Simulation summary

Crystal  Space group  System  Functional  Result
TaFe2  P63/mmc  (10-10) surface, ending in Ta2Fe over 2 Fe  r2SCAN  outer atoms move out from slab middle (Ta) -0.20 Å; outer atoms move out from slab middle (Fe) 0.09 Å
LaCuS2  No. 14  (1 1 -1) slab, outermost layer S, subsurface Cu  r2SCAN  outer atoms move out from slab middle (S) -0.13 Å
EuTl3  Pm-3m  (111) surface, ending in EuTl3 over EuTl3  r2SCAN  outer atoms move out from slab middle (Tl) 0.02 Å; outer atoms move out from slab middle (Eu) 0.01 Å
Ruddlesden-Popper Sr2SnO4  No. 139  (0 0 1) slab, outermost layer O, subsurface Sr  r2SCAN  outer atoms move out from slab middle (O) -0.01 Å
LaPdAsO  No. 129  (1 0 0) slab, outermost layer LaPdAsO, subsurface LaPdAsO  r2SCAN  outer atoms move out from slab middle (La) -0.21 Å; outer atoms move out from slab middle (Pd) -0.20 Å; outer atoms move out from slab middle (As) 0.19 Å; outer atoms move out from slab middle (O) -0.15 Å
SrSe2O5  No. 2  (1 0 0) slab, outermost layer O, subsurface O and 2 Se  r2SCAN  outer atoms move out from slab middle (O) 0.04 Å
In4Se5S  No. 12  (0 0 1) slab, outermost layer half a layer of Se, subsurface Se and In  r2SCAN+rVV10  outer atoms move out from slab middle (Se) 0.52 Å
Ca5Si2N6  No. 12  (1 1 -1) slab, outermost layer Ca (out of CaN), subsurface N (out of CaN) and Si  r2SCAN  outer atoms move out from slab middle (Ca) -0.16 Å
FeAlO(PO4)  No. 14  (0 0 1) slab, outermost layer O, subsurface half a layer of O and FeO2  r2SCAN+U  outer atoms move out from slab middle (O) -1.12 Å
cubic Laves phase SrPd2  -  (1 0 0) slab, outermost layer half a layer of Sr, subsurface 2 Pd  r2SCAN  outer atoms move out from slab middle (Sr) -0.15 Å
beta-Rb2C2O4  -  (1 1 1) slab, outermost layer O, subsurface Rb  r2SCAN  outer atoms move out from slab middle (O) -0.37 Å
Sc4C  No. 164  (10-10) slab, outermost layer 2 Sc, subsurface C  r2SCAN  outer atoms move out from slab middle (Sc) -0.15 Å
cuprostibite (Cu2Sb)  -  (1 0 1) slab, outermost layer Cu, subsurface Cu and Sb  r2SCAN  outer atoms move out from slab middle (Cu) -0.50 Å
t-Fe3B  No. 82  (1 1 0) slab, outermost layer Fe, subsurface Fe and FeB  r2SCAN  outer atoms move out from slab middle (Fe) -0.04 Å
SrZnO2  No. 62  (1 0 2) slab, outermost layer O, subsurface ZnO, Zn and O  r2SCAN  outer atoms move out from slab middle (O) -0.23 Å
MgCdZn2S4  No. 121  (1 0 2) slab, outermost layer MgCdZn2S4, subsurface MgCdZn2S4  r2SCAN  outer atoms move out from slab middle (S) 0.11 Å; outer atoms move out from slab middle (Mg) -0.34 Å; outer atoms move out from slab middle (Zn) -0.47 Å; outer atoms move out from slab middle (Cd) -0.39 Å
TaNb5Sb2  No. 115  (0 0 1) slab, outermost layer half a layer of Nb, subsurface Nb2Sb  r2SCAN  outer atoms move out from slab middle (Nb) -0.17 Å
Sc2Zr2O7  No. 12  (1 1 1) slab, outermost layer O, subsurface O and Sc  r2SCAN  outer atoms move out from slab middle (O) -0.12 Å
CaGaGe  No. 194  (10-10) slab, outermost layer half a layer of Ca, subsurface GaGe  r2SCAN  outer atoms move out from slab middle (Ca) -0.26 Å
CaPtAl  No. 62  (0 0 1) slab, outermost layer Ca, subsurface Pt  r2SCAN  outer atoms move out from slab middle (Ca) 0.12 Å
CuIrF6  No. 2  (0 1 0) slab, outermost layer F, subsurface 2 F  r2SCAN  outer atoms move out from slab middle (F) 0.01 Å
YbCd  Pm-3m  (100) surface, ending in half a plane of Cd over Yb  r2SCAN  outer atoms move out from slab middle (Cd) -0.04 Å
YZrAs  No. 139  (1 0 3) slab, outermost layer half a layer of Zr, subsurface As  r2SCAN  outer atoms move out from slab middle (Zr) -0.10 Å
CaAuAs  No. 194  (10-12) slab, outermost layer AuAs, subsurface 2 Ca  r2SCAN  outer atoms move out from slab middle (Au) -0.36 Å; outer atoms move out from slab middle (As) -0.04 Å
ScPdGa  No. 62  (1 0 1) slab, outermost layer Ga, subsurface Pd  r2SCAN  outer atoms move out from slab middle (Ga) -0.30 Å
BaCu2O3  Cmmm  (111) surface, ending in O over Cu  r2SCAN  outer atoms move out from slab middle (O) -0.38 Å
HoCoGe2  No. 63  (0 0 1) slab, outermost layer HoCoGe2, subsurface HoCoGe2  r2SCAN  outer atoms move out from slab middle (Ho) -0.25 Å; outer atoms move out from slab middle (Co) 0.00 Å
AlB2-type ScB2  -  (0001) slab, outermost layer half a layer of Sc, subsurface 2 B  r2SCAN  outer atoms move out from slab middle (Sc) -0.17 Å
BeSnAsP  Cc  (010) surface, ending in P over Be  r2SCAN  outer atoms move out from slab middle (P) 0.03 Å
CrIr3  Pm-3m  (111) surface, ending in CrIr3 over CrIr3  r2SCAN  outer atoms move out from slab middle (Ir) -0.06 Å; outer atoms move out from slab middle (Cr) -0.02 Å
Sr3Ru(CN)3  P63/m  (10-10) surface, ending in N over Sr  r2SCAN  outer atoms move out from slab middle (N) -0.05 Å
La3In5  No. 63  (1 1 0) slab, outermost layer half a layer of In, subsurface La  r2SCAN  outer atoms move out from slab middle (In) -0.38 Å